First-principles data

Mn5Be4Ga3 (P4/mmm)
functional: r2SCAN+rVV10
formation enthalpy: -0.14 eV atom⁻¹